Calculated properties

| compound | symmetry | system | functional | remark | result | observed |
|---|---|---|---|---|---|---|
| orthorhombic B2NP | Amm2 | - | PBE+D3(BJ) | doubtful: the gap is so narrow that the bands may be inverted | directional harmonic mean hole mass ⟨1/mh*⟩⁻¹ 0.254 m0 | - |
| InN (indium nitride) | - | (11-20) face, 7.1 Å slab | HSE06+D3(BJ) | - | calculated min. direct gap 1.329 eV | bulk InN (wurtzite, P63mc): band gap = 0.7 eV (298 K, approximate) |